{"formula": "Ni–W–B glass (50 at.% Ni, 28 at.% W and 22 at.% B)", "xc": "DFT (r2SCAN)", "remark": "a learned potential made the glass; not converged", "Seebeck coefficient at 300 K [uV/K]": 0.7}
{"formula": "amorphous Cu66Ni19P15", "xc": "DFT (r2SCAN)", "remark": "a learned potential made the glass; not converged", "Seebeck coefficient at 300 K [uV/K]": -0.1}